{"formula": "Y3Zn2", "sg": "P4/mmm", "xc": "r2SCAN", "interband imaginary permittivity ε″ at 3 eV": 11, "interband imaginary permittivity ε″ at 5 eV": 5.0}
{"formula": "Nb6RuPt", "sg": "Pm-3", "xc": "r2SCAN", "enthalpy of formation [eV/atom]": -0.36}
{"formula": "BaInSiF", "sg": "P4/nmm", "xc": "rSCAN", "remark": "doubtful: it includes the strain energy of another functional's geometry", "enthalpy of formation [eV/atom]": -1.70}
{"formula": "ZrFe2P2", "sg": "I4/mmm", "xc": "r2SCAN", "free-carrier plasma frequency [eV]": 3.55, "root-mean-square Fermi velocity [×10⁵ m/s]": 4.15, "ρ·λ [×10⁻¹⁶ Ω m²]": 17.3, "minimum plasma energy ħω_p [eV]": 3.39, "ħω_p (max) [eV]": 3.86, "ρλ product along the best axis [×10⁻¹⁶ Ω m²]": 15.7}